First-principles data

Compound, Theory, Result
vertical MoSe2/HfNCl heterostructure of monolayers, r2SCAN+rVV10, interlayer binding energy 14.5 meV/Å^2; interlayer spacing 3.44 angstrom; interface dipole 0.108 eV
vertical WS2/SnSb2Te4 heterostructure of monolayers, r2SCAN+rVV10, interlayer binding energy 15.88 meV/Å^2; interlayer spacing 3.507 angstrom; interface dipole 0.065 eV
vertical PtS2/GaS heterostructure of monolayers, r2SCAN+rVV10, interlayer binding energy 13.5 meV/Å^2; interlayer spacing 3.43 angstrom; interface dipole 0.0872 eV
vertical ZrS2/SnSe2 heterostructure of monolayers, r2SCAN+rVV10, interlayer binding energy 13.20 meV/Å^2; interlayer spacing 3.397 angstrom; interface dipole 0.081 eV
vertical WS2/SbI3 heterostructure of monolayers, r2SCAN+rVV10, interlayer binding energy 12.74 meV/Å^2; interlayer spacing 3.581 angstrom; interface dipole 0.05 eV
vertical YOI/WSe2 heterostructure of monolayers, r2SCAN+rVV10, interlayer binding energy 13.4 meV/Å^2; interlayer spacing 3.75 angstrom; interface dipole -0.0607 eV
BiClTe on HfS3, r2SCAN+rVV10, interlayer binding energy 13.85 meV/Å^2; interlayer spacing 3.558 angstrom
In2Se3-oct on PtO2, r2SCAN+rVV10, interlayer binding energy 14.6 meV/Å^2; interlayer spacing 3.00 angstrom; interface dipole -0.144 eV
WSSe on GaTe, r2SCAN+rVV10, interlayer binding energy 14.51 meV/Å^2; interlayer spacing 3.735 angstrom; interface dipole 0.008 eV
vertical MoSeTe/WSeS heterostructure of monolayers, r2SCAN+rVV10, interlayer binding energy 17.7 meV/Å^2; interlayer spacing 3.66 angstrom; interface dipole -0.107 eV